Compound & Symmetry & Theory & Onset of direct absorption at 1 per μm [eV] & Calculated onset above band gap [eV] & Onset of direct absorption at 10 per μm [eV] & Direct absorption at 589 nm [per μm] & Efficiency of an ideal solar cell 0.5 μm thick by direct absorption [%] \\
\hline
MgBaSiO$_{4}$ & No. 173 & r2SCAN shifted to the HSE06 gap & 6.71 & 0.81 & 7.22 & 0.00 & 0.0 \\
GaMg$_{2}$AgS$_{4}$ & No. 121 & r2SCAN shifted to the HSE06 gap & 3.41 & 0.14 & 4.27 & 0.00 & 1.7 \\
NpTlRb$_{2}$Br$_{6}$ & No. 14 & r2SCAN+rVV10 shifted to the HSE06 gap & 4.47 & 0.83 & 4.75 & 0.00 & 0.1 \\
PdK$_{2}$F$_{6}$ & No. 164 & r2SCAN shifted to the HSE06 gap & 4.62 & 0.23 & 6.01 & 0.00 & 0.0 \\